At the DFT-PBEsol level, Pb4SSe3 (P-6m2, No. 187) shows a unit cell volume of 272.5 Å³ and a number of formula units Z of 1.

At the DFT-PBEsol level, CuBiC2O6 (R-3, No. 148) shows a unit cell volume (hexagonal axes) of 341.9 Å³ and a number of formula units Z of 3.

At the hybrid DFT (HSE06) level, NaYIn2Br6 (sodium yttrium indium bromide) (R3, No. 146) shows a unit cell volume (hexagonal axes, 30 atoms) of 1069 Å³.

At the r2SCAN+rVV10 level, BaCrTe2 (barium chromium telluride) (Pmmn, No. 59) shows a unit cell volume (8 atoms) of 264.6 Å³.

At the DFT (r2SCAN) level, the Zr-Fe-Ga compound Zr6FeGa2 (P-62m, No. 189) shows a unit cell volume of 179.2 Å³ and a number of atoms in the cell of 9.

At the mBEEF level, the La-Ni-Ga-Al compound La2Ni4GaAl3 (P-4m2, No. 115) shows a unit cell volume of 172.5 Å³, a number of formula units Z of 1 and a volume per atom of 17.25 Å³.

According to hybrid DFT (HSE06), LuZn3P3 (lutetium zinc phosphide) (P6_3/mmc, No. 194) has a unit cell volume (14 atoms) of 269.8 Å³.

At the DFT-PBEsol level, Mn2CoPt2Pd3 (Amm2) shows a unit cell volume of 222.0 Å³, a number of atoms in the cell of 16 and a volume per atom of 13.88 Å³.

At the DFT-PBEsol level, Ba2ZrFeO6 (barium zirconium iron oxide) (Fm-3m, No. 225) (remark: doubtful) shows a unit cell volume of 508.2 Å³, a number of atoms in the cell of 40 and a volume per atom of 12.71 Å³.

According to PET-OMat-S (machine-learned potential), CaPdCoP2 (F222) has a unit cell volume of 311.7 Å³ and a number of formula units Z of 4.

At the DFT-PBE level, the Pd-Al compound PdAl2 (Fm-3m, No. 225) shows a unit cell volume (12 atoms) of 210.0 Å³.

At the PET-OMat-S (machine-learned potential) level, Pt8Ge3Si5 (Cm) shows a unit cell volume of 508.6 Å³ and a number of atoms in the cell of 32.

At the MACE-MPA-0+D3(BJ) (machine-learned potential) level, K2Li2ZrSe4 (potassium lithium zirconium selenide) (C2/m, No. 12) shows a unit cell volume of 423.7 Å³ and a number of formula units Z of 2.

According to DFT (r2SCAN), C15 Au2Bi has a unit cell volume (Z = 8) of 517.9 Å³.

According to MACE-MPA-0+D3(BJ) (machine-learned potential), Li3TaSSe3 (R3m, No. 160) has a unit cell volume (hexagonal axes) of 682.2 Å³ and a number of atoms in the cell of 24.

According to DFT (r2SCAN), B2O3 (P212121) has a unit cell volume (20 atoms) of 221.2 Å³ and a volume per atom of 11.06 Å³.